{"formula": "niobium silicide Nb10Si7", "sg": "P-31m", "xc": "DFT (r2SCAN)", "ε2 at 0.5 eV excluding the intraband (Drude) term": 72, "ε2 at 0.75 eV excluding the intraband (Drude) term": 58, "ε2 at 1 eV excluding the intraband (Drude) term": 42, "ε2 at 1.25 eV excluding the intraband (Drude) term": 36, "ε2 at 1.5 eV excluding the intraband (Drude) term": 31, "ε2 at 2 eV excluding the intraband (Drude) term": 22}
{"formula": "Y2Sc2C3", "sg": "C2/m", "xc": "DFT (r2SCAN)", "volume-normalized absorption cross section of a small nanosphere in water (400–700 nm) [μm²/μm³]": 16, "volume-normalized absorption cross section of a small nanosphere in water (700–1350 nm) [μm²/μm³]": 5.5}
{"formula": "tetragonal BaNi2As2", "sg": "I4/mmm", "xc": "DFT (r2SCAN)", "shear modulus [GPa]": 28.8, "Young's modulus E [GPa]": 76.0, "Poisson ratio (ν)": 0.32, "ρ_calc [g cm⁻³]": 6.70, "bulk modulus [GPa]": 70.3, "universal anisotropy index A^U": 1.2}
{"formula": "Rb4SnSiSe6", "sg": "P1", "xc": "r2SCAN+rVV10", "convex hull distance ΔE_hull [meV/atom]": 5, "cohesive energy Ec [eV atom⁻¹]": 3.42, "ρ_calc [g cm⁻³]": 3.89, "spin-orbit-corrected formation energy per atom [eV atom⁻¹]": -1.098}
{"formula": "platinum silver arsenide Pt9Ag17As", "sg": "R3m", "xc": "DFT-PBEsol", "calculated band gap [eV]": 0.00}
{"formula": "potassium magnesium cadmium fluoride K3Mg2CdF9", "sg": "P-3m1", "xc": "DFT (r2SCAN)", "hole effective mass mh* in the (001) plane [mₑ]": 5.8, "hole effective mass along c [mₑ]": 25}
{"formula": "Pb4Se3Te (1 1 0) surface", "sg": "P4/mmm", "case": "film thickness 6.2 Å", "xc": "DFT-PBEsol", "surface electron affinity (EA) [eV]": 3.42}
{"formula": "CaAl2Te4", "sg": "P4/nbm", "case": "Al on Ca's site, in the growth that favours it most", "xc": "r2SCAN+rVV10 with HSE06 band edges", "charge-state +1 formation energy (EF at the VB maximum) [eV]": 0.90, "charge-state 0 formation energy (EF at the VB maximum) [eV]": 1.69, "charge-state -1 formation energy (EF at the VB maximum) [eV]": 2.69}
{"formula": "tungsten molybdenum selenide WMoSe4", "sg": "P-3m1", "case": "at 600 kelvin", "xc": "r2SCAN+rVV10", "κph [W/(m·K)]": 17, "κ_lat without phonon-isotope scattering [W/(m·K)]": 18, "phonon thermal conductivity κph in grains of size 100 nm [W/(m·K)]": 9.9, "phonon thermal diffusivity Dph [mm²/s]": 8.8, "isochoric heat capacity Cv [MJ/(m³ K)]": 1.96, "heat-capacity-weighted mean anharmonic linewidth relative to frequency (%)": 0.56}
{"formula": "hexagonal MoTe2(0001) with a cubic CaTe(100) overlayer", "xc": "r2SCAN+rVV10", "ideal work of separation (W_sep) [J/m2]": 0.299, "shortest interatomic distance across the interface [Å]": 3.92, "interfacial dipole [eV]": -0.0990}
{"formula": "iron nickel antimonide FeNi14Sb", "sg": "P4/mmm", "xc": "DFT (r2SCAN)", "electric field gradient Vzz at Fe [×10²¹ V/m²]": -1.94, "asymmetry parameter η of the Fe EFG tensor": 0.00, "electric field gradient Vzz at Sb [×10²¹ V/m²]": 2.05, "asymmetry parameter η of the Sb EFG tensor": 0.00, "modulus of the antimony nuclear quadrupole coupling e²Qq/h [MHz]": 27.0, "highest-frequency Sb NQR line [MHz]": 8.09}
{"formula": "LuBi2O4Cl", "sg": "P4/mmm", "xc": "r2SCAN + spin-orbit coupling", "Seebeck coefficient α at 900 K without doping [μV K⁻¹]": -566}
{"formula": "LiMgZnPS", "sg": "P3m1", "xc": "DFT-PBEsol", "heat of formation [eV atom⁻¹]": -0.87}
{"formula": "scandium tantalum germanide Sc2Ta3Ge4", "sg": "Pnma", "case": "(0 1 1) slab", "xc": "DFT (r2SCAN)", "WF [eV]": 4.06}
{"formula": "niobium vanadium boride NbVB4", "sg": "Immm", "xc": "DFT (r2SCAN)", "ε2 at 0.5 eV excluding the intraband (Drude) term": 126, "ε2 at 0.75 eV excluding the intraband (Drude) term": 84, "ε2 at 1 eV excluding the intraband (Drude) term": 62, "ε2 at 1.25 eV excluding the intraband (Drude) term": 43, "ε2 at 1.5 eV excluding the intraband (Drude) term": 31, "ε2 at 2 eV excluding the intraband (Drude) term": 17}
{"formula": "cubic Pr2O3(110)/cubic GaAs(110)", "xc": "r2SCAN+rVV10 with HSE06 band edges", "remark": "4f levels left out", "VBO (Pr2O3 relative to GaAs) [eV]": -2.99, "CBO (Pr2O3 relative to GaAs) [eV]": 0.749}
{"formula": "Ti-Ta-Mn compound TiTaMn2", "sg": "P4/mmm", "xc": "DFT (r2SCAN)", "average Bader charge of Ti [e]": 1.25, "average Bader charge of Ta [e]": 0.52, "average Bader charge of Mn [e]": -0.89}
{"formula": "La5Sb3Br", "sg": "P63/mcm", "xc": "r2SCAN+rVV10", "reflectivity (450 nm) [%]": 37, "reflectivity (550 nm) [%]": 30, "reflectivity (633 nm) [%]": 26, "reflectivity (650 nm) [%]": 27}
{"formula": "Ho-Pt-Al compound HoPtAl2", "sg": "Cmcm", "xc": "DFT (r2SCAN)", "bulk modulus [GPa]": 109}
{"formula": "C14H14N4O4", "sg": "P-1", "case": "under biaxial strain of +3% in the (001) plane, other dimensions fixed", "xc": "rVV10", "E_strain [meV/atom]": 2.831, "average in-plane stress (tensile positive) [GPa]": 1.481}
{"formula": "Be2Ge5N8 (1 0 0) surface", "sg": "P21/m", "xc": "DFT (r2SCAN)", "E_vac − E_VBM [eV]": 5.78}
{"formula": "LaInTeO6", "sg": "P-31c", "xc": "DFT (r2SCAN)", "αe": 2.32, "conduction-band polaron binding energy [meV]": 134, "polaronic electron mass [mₑ]": 0.79, "mean longitudinal optical phonon energy [meV]": 56}
{"formula": "CS2 (carbon disulfide)", "sg": "P42/mnm", "case": "at p = 1.5 GPa", "xc": "rVV10", "volume [Å3/atom]": 22.7}
{"formula": "amorphous Zr74Ir26", "xc": "DFT (r2SCAN)", "remark": "a learned potential made the glass; this method failed its lab check", "total thermal conductivity κ at room temperature [W/(m·K)]": 5.07, "thermal conductivity (electronic, 300 K) [W/(m·K)]": 4.55, "lattice component of the thermal conductivity at room temperature [W/(m·K)]": 0.51}
{"formula": "rock-salt SrSe", "sg": "Fm-3m", "experimental value": "zone-centre TO phonon = 141 cm⁻¹", "xc": "revPBE", "TO phonon frequency at Γ [1/cm]": 120}
{"formula": "amorphous Si1O1.45N0.36 on 4H-SiC", "xc": "r2SCAN with hybrid band edges", "remark": "a learned potential made the glass", "hole injection barrier [eV]": 1.76}
{"formula": "Na2HOBr", "sg": "P21/m", "xc": "DFT-PBEsol", "θD^el [K]": 264.6}
{"formula": "sodium cobalt oxide Na10Co4O9", "sg": "P-1", "xc": "r2SCAN+U", "effective mass of holes at 2° to the b-axis [mₑ]": 48}
{"formula": "PtAu2Zn4", "sg": "Cmmm", "xc": "DFT (r2SCAN)", "ε2 at 3 eV excluding the intraband (Drude) term": 7.6, "ε2 at 5 eV excluding the intraband (Drude) term": 5.1}
{"formula": "sodium thallium chromium fluoride NaTl2Cr3F12", "sg": "C2/m", "xc": "r2SCAN+U", "hole mass along the b-axis [mₑ]": 17, "effective mass of holes at 2° to the c-axis [mₑ]": 18}
{"formula": "melt-quenched amorphous Si0.49Se0.51", "xc": "r2SCAN+rVV10", "remark": "a learned potential made the glass", "vibrational specific heat (harmonic, T = 500 K) [kJ/(kg K)]": 0.437, "vibrational specific heat (harmonic, T = 600 K) [kJ/(kg K)]": 0.444}
{"formula": "rock-salt magnesium oxide", "case": "Zn_i migration, q=0", "xc": "RPA+ on HSE06's orbitals", "remark": "this method missed its lab check", "barrier to long-range migration in 3D [eV]": 0.87}